Ni3W (Pm-3n) by DFT (PBEsol) => softest optical mode frequency at q = 0 (negative if unstable) 98.36 cm⁻¹, mean coefficient of linear thermal expansion at room temperature 8.828 ppm/K, thermodynamic Grüneisen parameter γth at room temperature 2.172, Cp at room temperature 94.52 J/(mol K), entropy S at T = 298.15 K 124.68 J/(mol K)
AgGa6 (P4/mmm) by r2SCAN meta-GGA => ΔE_hull 111 meV atom⁻¹, cohesive energy (E_coh) 2.74 eV/atom, density of states at the Fermi level 0.33 per eV per atom, γ_bare 5.39 mJ/(mol K²), crystallographic density Dx 6.87 g/cm^3
FeP2PtSr (I-4m2) by PBEsol+DMFT => Sommerfeld parameter γ 14.135 mJ/(mol K²)
GeMnSe3 (R-3) by r2SCAN+rVV10 => ΔE_hull 50 meV atom⁻¹, cohesive energy (E_coh) 3.63 eV/atom, density of states at the Fermi level 0.41 per eV per atom, γ_bare 4.75 mJ/(mol K²), crystallographic density Dx 5.32 g/cm^3
luzonite Ga3AlAs4 (P-43m) by r2SCAN meta-GGA => constant-volume heat capacity at 50 K 49.6 J/(mol K), constant-volume heat capacity at 100 K 110.4 J/(mol K), constant-volume heat capacity at 200 K 165.6 J/(mol K), constant-volume heat capacity at 298 K 183.2 J/(mol K), constant-volume heat capacity at 600 K 195.2 J/(mol K), constant-volume heat capacity at 1000 K 197.6 J/(mol K)
AgRh2Sc4 (R-3m) by r2SCAN meta-GGA => ΔE_hull 57 meV atom⁻¹, cohesive energy (E_coh) 4.91 eV/atom, density of states at the Fermi level 0.59 per eV per atom, γ_bare 9.80 mJ/(mol K²), crystallographic density Dx 6.04 g/cm^3
ZrTiSn2Se2 (P4mm) by PBEsol+DMFT => Sommerfeld parameter γ 6.780 mJ/(mol K²)
AlCu3S4 (I-42m), +2.25% uniaxial strain along [001] by PBEsol+DMFT => Sommerfeld parameter γ 14.336 mJ/(mol K²)
Ba3Zn (Pnma) by r2SCAN meta-GGA => ΔE_hull 31 meV atom⁻¹, cohesive energy (E_coh) 1.98 eV/atom, density of states at the Fermi level 1.00 per eV per atom, γ_bare 9.40 mJ/(mol K²), crystallographic density Dx 3.91 g/cm^3
OsSe2 (Pa-3) by PET-OMAD-S (machine-learned potential) => mean coefficient of linear thermal expansion at room temperature 7.880 ppm/K, thermodynamic Grüneisen parameter γth at room temperature 1.708, Cp at room temperature 70.32 J/(mol K), entropy S at T = 298.15 K 88.23 J/(mol K)
Hf4Rh7Sn6 (Im-3m) by r2SCAN meta-GGA => ΔE_hull 142 meV atom⁻¹, cohesive energy (E_coh) 5.51 eV/atom, density of states at the Fermi level 0.41 per eV per atom, γ_bare 16.5 mJ/(mol K²), crystallographic density Dx 11.59 g/cm^3, spin-orbit-corrected formation energy per atom -0.624 eV/atom
PrRuSn (Pnma) by r2SCAN meta-GGA (remark: 4f levels left out) => ΔE_hull 58 meV atom⁻¹, density of states at the Fermi level 0.58 per eV per atom, γ_bare 4.08 mJ/(mol K²), crystallographic density Dx 8.71 g/cm^3, spin-orbit-corrected formation energy per atom -0.545 eV/atom